* C₁₂H₃₄B₁₂N₄ in P-1: r2SCAN+rVV10 C 2p orbital occupancy per atom 2.9, mean energy of the filled carbon 2p states measured from the valence band edge -4.82 eV, H 1s orbital occupancy per atom 0.8, mean energy of the filled hydrogen 1s states measured from the valence band edge -3.99 eV, B 2p orbital occupancy per atom 2.4, mean energy of the filled boron 2p states measured from the valence band edge -1.97 eV
* RbCaCoH₆ in F-43m: r2SCAN Rb 4p orbital occupancy per atom 6.0, mean energy of the filled rubidium 4p states measured from the valence band edge -9.52 eV, Co 3d orbital occupancy per atom 8.0, mean energy of the filled cobalt 3d states measured from the valence band edge -0.61 eV, H 1s orbital occupancy per atom 1.4, mean energy of the filled hydrogen 1s states measured from the valence band edge -2.41 eV
* CoRh₂Te₆ in C2/m: r2SCAN+rVV10 Te 5p orbital occupancy per atom 4.1, Te 5p-band center vs. E_F (occupied states) -3.30 eV
* Y₂RhPt₃Si₄ in P-4m2: r2SCAN Y 4d orbital occupancy per atom 2.1, Y 4d-band center vs. E_F (occupied states) -2.98 eV, Rh 4d orbital occupancy per atom 8.4, Rh 4d-band center vs. E_F (occupied states) -3.32 eV, Pt 5d orbital occupancy per atom 8.9, Pt 5d-band center vs. E_F (occupied states) -4.86 eV
* VRhIrPt in Pmmm: r2SCAN V 3d orbital occupancy per atom 3.8, V 3d-band center vs. E_F (occupied states) -2.52 eV, Rh 4d orbital occupancy per atom 8.2, Rh 4d-band center vs. E_F (occupied states) -3.29 eV, Ir 5d orbital occupancy per atom 7.9, Ir 5d-band center vs. E_F (occupied states) -3.55 eV
* LiLa₂ThS₅ in Cmc2₁: r2SCAN S 3p orbital occupancy per atom 4.6, S 3p-band center vs. E_F (occupied states) -4.26 eV
* LaBi2Cu2O4Te2 in I4/mmm: r2SCAN+rVV10 Bi 6p orbital occupancy per atom 1.5, Bi 6p-band center vs. E_F (occupied states) -4.83 eV, Cu 3d orbital occupancy per atom 9.8, Cu 3d-band center vs. E_F (occupied states) -2.68 eV, O 2p orbital occupancy per atom 4.9, O 2p-band center vs. E_F (occupied states) -3.68 eV
* C₆H₈N₂O₂S₂ in P2₁/c: r2SCAN+rVV10 C 2p orbital occupancy per atom 2.7, mean energy of the filled carbon 2p states measured from the valence band edge -5.44 eV, H 1s orbital occupancy per atom 0.6, mean energy of the filled hydrogen 1s states measured from the valence band edge -5.53 eV, O 2p orbital occupancy per atom 4.8, mean energy of the filled oxygen 2p states measured from the valence band edge -4.01 eV
* BaCo(AsO₄)₂ in R-3: r2SCAN+U As 4p orbital occupancy per atom 1.2, mean energy of the filled arsenic 4p states measured from the valence band edge -4.54 eV, O 2p orbital occupancy per atom 5.0, mean energy of the filled oxygen 2p states measured from the valence band edge -2.37 eV
* AuTe₂Se in C2/m: r2SCAN+rVV10 Se 4p orbital occupancy per atom 4.3, Se 4p-band center vs. E_F (occupied states) -2.88 eV
* La₂Ag₃Au in Pmm2: r2SCAN La 5d orbital occupancy per atom 2.2, La 5d-band center vs. E_F (occupied states) -2.20 eV, La 4f orbital occupancy per atom 0.2, La 4f-band center vs. E_F (occupied states) -1.97 eV, Ag 4d orbital occupancy per atom 9.8, Ag 4d-band center vs. E_F (occupied states) -5.03 eV
* La₄CSb₂ in I4/mmm: r2SCAN+rVV10 La 5d orbital occupancy per atom 2.0, La 4f orbital occupancy per atom 0.2, La 4f-band center vs. E_F (occupied states) -1.72 eV, C 2p orbital occupancy per atom 3.0, C 2p-band center vs. E_F (occupied states) -2.11 eV, Sb 5s orbital occupancy per atom 1.5
* Ni₄Be₃Si in R-3m: r2SCAN Ni 3d orbital occupancy per atom 8.9, Ni 3d-band center vs. E_F (occupied states) -2.63 eV, Si 3p orbital occupancy per atom 2.9, Si 3p-band center vs. E_F (occupied states) -5.44 eV
* Ti₂MnRu in Fm-3m: r2SCAN Ti 3d orbital occupancy per atom 2.9, Ti 3d-band center vs. E_F (occupied states) -2.01 eV, Mn 3d orbital occupancy per atom 5.9, Mn 3d-band center vs. E_F (occupied states) -1.65 eV, Ru 4d orbital occupancy per atom 7.4, Ru 4d-band center vs. E_F (occupied states) -2.85 eV
* La₂Ru₂Zn₂C in C2/m: r2SCAN Zn 3d orbital occupancy per atom 9.9, Zn 3d-band center vs. E_F (occupied states) -7.24 eV, C 2p orbital occupancy per atom 2.9, C 2p-band center vs. E_F (occupied states) -4.25 eV
* Ta₁₄WSn in Cmmm: r2SCAN Ta 5d orbital occupancy per atom 4.0, Ta 5d-band center vs. E_F (occupied states) -1.82 eV, W 5d orbital occupancy per atom 5.0, W 5d-band center vs. E_F (occupied states) -2.01 eV, Sn 5s orbital occupancy per atom 1.2, Sn 5s-band center vs. E_F (occupied states) -8.82 eV
* 2H-AgGaO2 in P63/mmc: r2SCAN O 2p orbital occupancy per atom 5.0, mean energy of the filled oxygen 2p states measured from the valence band edge -3.58 eV
* LaRu2PN in Cmcm: r2SCAN La 5d orbital occupancy per atom 1.9, La 5d-band center vs. E_F (occupied states) -3.30 eV, La 4f orbital occupancy per atom 0.2, La 4f-band center vs. E_F (occupied states) -2.26 eV, Ru 4d orbital occupancy per atom 7.1, Ru 4d-band center vs. E_F (occupied states) -3.13 eV
* Ca₆ZrS₈ in Fm-3m: r2SCAN Zr 4d orbital occupancy per atom 2.5, S 3p orbital occupancy per atom 5.3, mean energy of the filled sulfur 3p states measured from the valence band edge -1.54 eV
* Ca₂PuTiN₄ in P2/m: r2SCAN Pu 6d orbital occupancy per atom 1.7, Pu 6d-band center vs. E_F (occupied states) -3.74 eV, Pu 5f orbital occupancy per atom 5.0, Pu 5f-band center vs. E_F (occupied states) -1.35 eV, Ti 3d orbital occupancy per atom 2.2, Ti 3d-band center vs. E_F (occupied states) -3.23 eV
* Na₂SnTeO₆ in P-31c: r2SCAN Te 5p orbital occupancy per atom 1.3, mean energy of the filled tellurium 5p states measured from the valence band edge -4.62 eV, O 2p orbital occupancy per atom 5.0, mean energy of the filled oxygen 2p states measured from the valence band edge -1.77 eV
* La₆SnSb in P4/mmm: r2SCAN La 5d orbital occupancy per atom 2.3, La 5d-band center vs. E_F (occupied states) -1.24 eV, La 4f orbital occupancy per atom 0.1, La 4f-band center vs. E_F (occupied states) -0.89 eV, Sn 5s orbital occupancy per atom 1.3, Sn 5s-band center vs. E_F (occupied states) -7.08 eV
* Sr₅In₂Ga in Pbam: r2SCAN Ga 4p orbital occupancy per atom 3.1, Ga 4p-band center vs. E_F (occupied states) -1.06 eV
* Sr₂LaRh₄Sn₃ in P-4m2: r2SCAN La 5d orbital occupancy per atom 2.3, La 5d-band center vs. E_F (occupied states) -2.57 eV, La 4f orbital occupancy per atom 0.3, La 4f-band center vs. E_F (occupied states) -1.93 eV, Rh 4d orbital occupancy per atom 8.5, Rh 4d-band center vs. E_F (occupied states) -2.33 eV
* In₂GaBi in P4/mmm: r2SCAN+rVV10 In 5s orbital occupancy per atom 1.4, In 5s-band center vs. E_F (occupied states) -4.48 eV, In 5p orbital occupancy per atom 1.6, In 5p-band center vs. E_F (occupied states) -3.87 eV, Ga 4s orbital occupancy per atom 1.6, Ga 4s-band center vs. E_F (occupied states) -4.85 eV
* Ca₃AlN₃ in Cmce: r2SCAN Al 3p orbital occupancy per atom 0.9, mean energy of the filled aluminum 3p states measured from the valence band edge -2.63 eV, N 2p orbital occupancy per atom 4.8, mean energy of the filled nitrogen 2p states measured from the valence band edge -1.57 eV
* Hf₃Ir₂Zn in P4/mmm: r2SCAN Hf 5d orbital occupancy per atom 3.1, Hf 5d-band center vs. E_F (occupied states) -3.22 eV, Ir 5d orbital occupancy per atom 8.0, Ir 5d-band center vs. E_F (occupied states) -3.65 eV, Zn 3d orbital occupancy per atom 9.9, Zn 3d-band center vs. E_F (occupied states) -7.72 eV
* LaCoIn₄ in Pmma: r2SCAN In 5s orbital occupancy per atom 1.1, In 5s-band center vs. E_F (occupied states) -5.99 eV, In 5p orbital occupancy per atom 2.0, In 5p-band center vs. E_F (occupied states) -3.45 eV
* Na3La2UTe6 in C2/m: r2SCAN+rVV10 Te 5s orbital occupancy per atom 1.7, mean energy of the filled tellurium 5s states measured from the valence band edge -10.97 eV, Te 5p orbital occupancy per atom 4.7, mean energy of the filled tellurium 5p states measured from the valence band edge -2.57 eV
* C₄H₁₀Cl₂GaN in P2₁/c: r2SCAN+rVV10 N 2p orbital occupancy per atom 4.0, mean energy of the filled nitrogen 2p states measured from the valence band edge -3.67 eV, H 1s orbital occupancy per atom 0.7, mean energy of the filled hydrogen 1s states measured from the valence band edge -4.33 eV, Ga 4s orbital occupancy per atom 0.8, mean energy of the filled gallium 4s states measured from the valence band edge -6.56 eV
* Mg₂GeTe₄ in Pnma: r2SCAN+rVV10 Ge 4s orbital occupancy per atom 1.4, mean energy of the filled germanium 4s states measured from the valence band edge -9.25 eV, Ge 4p orbital occupancy per atom 2.4, Te 5s orbital occupancy per atom 1.8, mean energy of the filled tellurium 5s states measured from the valence band edge -10.62 eV, Te 5p orbital occupancy per atom 4.8
* NaCeIn₂I₆ in R3: r2SCAN+U Ce 5d orbital occupancy per atom 1.7, Ce 4f orbital occupancy per atom 1.2, mean energy of the filled cerium 4f states measured from the valence band edge -0.31 eV, In 5s orbital occupancy per atom 2.0, mean energy of the filled indium 5s states measured from the valence band edge -2.54 eV, In 5p orbital occupancy per atom 0.9